DFT results

| formula | space group | case | functional | remark | result |
|---|---|---|---|---|---|
| Ca1 Ir4 Mg1 | F-43m | - | r2SCAN | - | volume per atom 17.1 Å3/atom |
| Bi3 Cs2 | Fmmm | - | r²SCAN+rVV10 | - | total DOS at the Fermi energy calculated with SOC 0.07 per eV per atom |
| ordered Sr0.75Ca0.25O | Cmmm | - | MACE-MPA-0+D3(BJ) (machine-learned potential) | - | polycrystalline shear modulus in the Voigt-Reuss-Hill approximation 63.56 GPa; isotropic Young's modulus in the Voigt–Reuss–Hill (VRH) scheme 155.4 GPa; ν_VRH 0.223; speed of sound (longitudinal, polycrystalline) 6.170 km s⁻¹; transverse sound velocity v_t of the polycrystalline aggregate 3.684 km s⁻¹; Debye temperature from elastic constants 479.1 K |
| Ta3Nb2B6 | Cmmm | - | r2SCAN | metallic, and in good metals electrons carry most of the heat | ratio of bulk to shear moduli (K/G) 1.32; longitudinal speed of sound 7.28 km s⁻¹; sound velocity v_T (shear mode) 4.47 km s⁻¹; average sound speed v_avg 4.93 km s⁻¹; Debye characteristic temperature 667 K; theoretical minimum κ_L 1.9 W m-1 K-1 |
| B6 Ca1 V2 | Immm | - | r2SCAN | - | number of 3d electrons per vanadium atom in filled states 3.9; occupied V 3d band center relative to the Fermi level -2.84 eV; number of 2p electrons per boron atom in filled states 2.6; occupied B 2p band center relative to the Fermi level -4.60 eV |
| S3 Se1 Ta1 Tl3 | R3m | - | r²SCAN+rVV10 | - | bulk modulus 27 GPa |
| hexagonal barium vanadium sulfide | - | (11-20) slab, outermost layer S, subsurface BaVS | r2SCAN | - | surface formation energy 0.39 J/m^2 |
| ordered In0.5Ga1.5O3 | P-1 | - | r2SCAN | - | axial strain ε_a (%) at a volume strain of 1% 0.23; Δb/b (%) per 1% ΔV/V 0.47; percent change in lattice parameter c per 1% change in volume 0.26 |
| Cs1 I1 O6 Sr2 | R3 | - | r2SCAN | - | basal-plane hole effective mass 7.2 m_e |
| AgCuZnF6 | C2/c | - | r²SCAN+U | - | E_f -1.91 eV atom⁻¹ |
| Ir2 Ni1 Ti1 | I-4m2 | - | PBEsol | - | E_f -0.52 eV atom⁻¹ |
| Ba2 Ga6 Ir1 Rh1 | C2/m | - | r2SCAN | - | single-crystal elastic constant C11 137 GPa; single-crystal elastic constant C12 55.9 GPa; single-crystal elastic constant C13 70.8 GPa; single-crystal elastic constant C22 103 GPa; single-crystal elastic constant C23 66.2 GPa; single-crystal elastic constant C33 114 GPa |
| F6 Mn4 O1 | P6_3mc | - | r²SCAN+U | - | VB1–VB2 splitting in the spin channel of the VBM 0.06 eV |
| pentacopper silicide (Cu5Si) | P-62m | - | r2SCAN | metallic, and in good metals electrons carry most of the heat | electron thermal conductivity k_e at 300 K (WF law) 110 W m-1 K-1; ratio of bulk to shear moduli (K/G) 3.51; longitudinal speed of sound 5.26 km s⁻¹; sound velocity v_T (shear mode) 2.39 km s⁻¹; average sound speed v_avg 2.70 km s⁻¹; Debye characteristic temperature 355 K; theoretical minimum κ_L 1.1 W m-1 K-1 |
| Na9Cu7O8 | Amm2 | temperature: 300 | Boltzmann equation in r²SCAN+U | - | average lattice thermal conductivity at 300 K (r2SCAN+U) 2.27 W m-1 K-1; lowest directional κ_L at 300 K (r2SCAN+U, phonon BTE) 1.64 W m-1 K-1; ratio of maximum to minimum directional lattice thermal conductivity at 300 K from the Boltzmann transport equation with r2SCAN+U 1.82; mean relative phonon linewidth at 300 K (BTE, r2SCAN+U) 2.98 %; off-diagonal share of the phonon thermal conductivity at 300 K in an r2SCAN+U BTE calculation 15.11 % |
| C4 Mo5 N4 Ta3 | Pmm2 | - | r2SCAN | - | elastic shear modulus 263 GPa; Young's modulus 635 GPa |
| Bi6 O12 Te1 | R-3 | - | r2SCAN | - | EFG tensor eigenvalue V_zz for Bi -29.5 ×10²¹ V/m²; EFG asymmetry parameter η at the Bi site 0.85; size of the Bi NMR quadrupolar coupling C_Q 301 MHz; maximum bismuth nuclear quadrupole resonance (NQR) frequency 47.1 MHz; EFG tensor eigenvalue V_zz for Te -0.054 ×10²¹ V/m²; EFG asymmetry parameter η at the Te site 0.00 |
| ordered Ba0.125Sr0.375Ca0.5 | Pmn2_1 | - | r2SCAN | - | EFG asymmetry parameter η at the Ba site 0.99 |
| Li4 Mn1 O6 Pd1 | C2 | - | r²SCAN+U | - | DOS effective mass m_d* of the conduction band 1.8 m_e; CB effective density of states at 300 K 5.8e+19 per cm³; splitting between the lowest CB and the next like-spin CB 0.14 eV; opposite-spin CB edge relative to the overall CB minimum 0.16 eV; effective mass of holes 3.5 m_e; density of states effective mass of holes 2.9 m_e |
| Cr1 Mg2 O6 W1 | P1 | - | HSE06 | - | magnitude of the largest Cr magnetic moment within atomic spheres 2.48 Bohr magnetons; magnitude of the largest W magnetic moment within atomic spheres 0.39 Bohr magnetons |
| triiron boride (Fe3B) | Cmcm | - | r2SCAN | - | single-crystal elastic constant C44 109 GPa; single-crystal elastic constant C55 173 GPa; single-crystal elastic constant C66 130 GPa |
| F5 Pd1 Zn1 | C2/c | - | r²SCAN shifted to the HSE06 gap | - | refractive index along the b axis at 589 nm 1.73; refractive index at 589 nm in a direction 32° from the a axis 1.74; RI at 589 nm (57° from the c axis) 2.74 |
| Ag2 F4 Ni1 | Pbam | - | r²SCAN+U shifted to the HSE06 gap | - | refractive index at 589 nm for light polarized along a 1.77; refractive index along the b axis at 589 nm 1.80; refractive index n_c at 589 nm 1.80 |
| Cl2 F2 La2 Se1 | R-3m | - | HSE06+D3(BJ) | - | E_f -3.28 eV atom⁻¹ |
| Cd1 F6 Ru1 | R-3 | - | r2SCAN | - | magnetic moment 0.25 Bohr magnetons per atom |
| Ag4 Ge1 S2 Si1 Te4 | Cm | 1 + 1 superlattice | PET-OMat-S (machine-learned potential) | - | polycrystalline shear modulus in the Voigt-Reuss-Hill approximation 9.69 GPa; isotropic Young's modulus in the Voigt–Reuss–Hill (VRH) scheme 26.83 GPa; highest Gamma-point phonon wavenumber of the calculated cell 413.8 cm⁻¹; ν_VRH 0.385; speed of sound (longitudinal, polycrystalline) 3.083 km s⁻¹; transverse sound velocity v_t of the polycrystalline aggregate 1.335 km s⁻¹ |
| Al1 C1 N1 Si1 | P3m1 | - | AFQMC on cohesion (with the RPA's size correction) | - | atomisation energy per atom calculated with AFQMC 6.13 eV atom⁻¹; correlation fraction of the cohesive energy (E_coh^corr/E_coh) 32 % |
| inverse perovskite Ti3InC | - | (1 0 0) slab, outermost layer TiIn, subsurface Ti2C | r2SCAN | - | work function φ 4.00 eV |
| titanite (calcium titanium silicate) | C2/c | - | r2SCAN | - | size of the Ti NMR quadrupolar coupling C_Q 53.3 MHz; maximum titanium nuclear quadrupole resonance (NQR) frequency 11.3 MHz; EFG tensor eigenvalue V_zz for Si 0.72 ×10²¹ V/m²; EFG asymmetry parameter η at the Si site 0.96 |
| ecandrewsite (zinc metatitanate) | - | - | r2SCAN | - | elastic shear modulus 63 GPa; Young's modulus 170 GPa |
| Bi2 Hg1 In1 P2 | Pm | - | PBEsol | - | min. optical phonon freq. at Γ (imag. as negative) 47.50 cm⁻¹ |
| Ba1 O3 Zn2 | Immm | vacancy on the Zn sublattice, in the growth that favours it most | r²SCAN with HSE06 band edges | - | formation energy at the VBM for charge state +2 2.45 eV; formation energy at the VBM for charge state +1 2.68 eV; formation energy at the VBM for charge state 0 3.00 eV; formation energy at the VBM for charge state -2 4.05 eV |